Calculated properties

Formula & Symmetry & Theory & Mean Bader atomic volume of potassium [Å3] & Mean Bader atomic volume of samarium [Å3] & Mean Bader atomic volume of bismuth [Å3] & Mean Bader atomic volume of selenium [Å3] \\
\hline
K2SmBiSe4 (potassium samarium bismuth selenide) & P2/m & r²SCAN+rVV10 & 21.4 & 18.8 & 23.8 & 38.3 \\